First-principles data

rev-vdW-DF2 predicts that BSb in P6<sub>3</sub>/mmc, no. 194 has a unit-cell volume (4 atoms) of 93.61 Å³.
HISS gives Pt<sub>5</sub>AgSi in P4/mmm, no. 123 a cell volume V of 108.1 Å³, a number of formula units Z of 1 and a volume per atom of 15.44 Å³.
r²SCAN gives NiAlSn in F-43m a cell volume (Z = 4) of 204.7 Å³.
r2SCAN+rVV10 gives CaYTeSe in R3m a unit cell volume (hexagonal axes, Z = 3) of 325.9 Å³ and a volume per atom of 27.16 Å³.
r2SCAN+U predicts that MnFe3O5 in Cmcm has a unit-cell volume (36 atoms) of 368.6 Å³.
r²SCAN gives ScMg2Au3 in P-3m1 a conventional cell volume (Z = 2) of 217.6 Å³ and a volume per atom of 18.13 Å³.
r²SCAN predicts that Sr<sub>3</sub>Ca<sub>2</sub>Pt<sub>4</sub>Zn<sub>2</sub>P<sub>6</sub> in P-3m1, no. 164 has a volume of the unit cell (17 atoms) of 353.8 Å³.
r²SCAN gives SrInF5 in C2/c a unit cell volume of 498.4 Å³ and a number of formula units Z of 4.